Simulation summary

[r2SCAN] Ca₂C₁₂HF (space group #187): bulk elastic modulus = 146 GPa
[revPBE] NaNO₂ (space group #44): bulk elastic modulus = 19 GPa; vs measured: bulk modulus = 21.9 GPa (single crystal, diamond-anvil single-crystal XRD)
[MACE-MPA-0 (machine-learned potential)] AgCNSe (space group #58): bulk elastic modulus = 23 GPa
[SevenNet-0 (machine-learned potential)] Ta2VCu (space group P42/mmc): bulk elastic modulus = 187 GPa
[r2SCAN] Ti₂CoAl₃ (space group #123): bulk elastic modulus = 133 GPa
[HSE06] CaMgAgY (space group #216): bulk elastic modulus = 40 GPa
[r2SCAN] HoGa3 (space group P63/mmc): bulk elastic modulus = 79 GPa
[PET-OMat-S (machine-learned potential)] IrZnGa (space group P-62m): bulk elastic modulus = 149 GPa